First-principles data

| crystal | symmetry | system | functional | result |
|---|---|---|---|---|
| Ru3P2 | P-3m1, no. 164 | - | PBEsol | compression modulus 249 GPa |
| boric oxide-II | - | S_{O} defect, Wyckoff site 4a, x = 0, y = 0.25, z = 0.93 | r2SCAN with HSE06 band edges | number of singly occupied orbitals in the +1 charge state 1; number of singly occupied orbitals in the 0 charge state 0.00; number of singly occupied orbitals in the -2 charge state 0.00; number of singly occupied orbitals in the -3 charge state 1; number of singly occupied orbitals in the -4 charge state 0.00 |